Simulation summary

| Formula | Space group | Method | Result |
|---|---|---|---|
| Al4PAsSb2 | P-4m2 | HISS+SOC | unit-cell volume 200.1 Å³; number of formula units Z 1; volume per atom 25.02 Å³ |
| TaIrNiZn | I-4m2 | PBEsol | unit cell volume (8 atoms) 109.6 Å³; volume per atom 13.70 Å³ |
| RbHg2O2 | P-1 | r2SCAN | unit cell volume 227.2 Å³; number of formula units Z 2 |
| Na2LiIn2Bi3 | Cmcm | r²SCAN+rVV10 | unit-cell volume (32 atoms) 961.3 Å³; volume per atom 30.04 Å³ |
| Fe2PtPd3Ni2 | Pmm2 | SevenNet-l3i5 (machine-learned potential) | volume of the conventional unit cell 109.2 Å³; number of atoms in the cell 8 |
| KV2S2O | P4/mmm | PBEsol | unit-cell volume 103.0 Å³; number of atoms in the cell 6; volume per atom 17.17 Å³ |
| MgZn2O3 | P3m1 | PBE | cell volume (6 atoms) 73.65 Å³ |
| SrBe2P2 | I4/mmm | HSE06 | unit cell volume (10 atoms) 167.1 Å³ |